Calculated properties

Q: What does r2SCAN give for BaAl₂Te₄ (barium aluminum telluride) (I422)?
A: The volume of the unit cell is 505.0 Å³ and the number of formula units Z is 2.

Q: What does r2SCAN give for LiAgSO4 (I-4)?
A: The cell volume (14 atoms) is 193.4 Å³.

Q: What does PET-OMat-S (machine-learned potential) give for Be5Fe2Al4 (C2/m)?
A: The unit cell volume (22 atoms) is 248.5 Å³.

Q: What does r2SCAN+U give for LuFe₂O₄ (lutetium iron oxide) (Pm)?
A: The unit cell volume is 156.1 Å³ and the number of atoms in the cell is 14.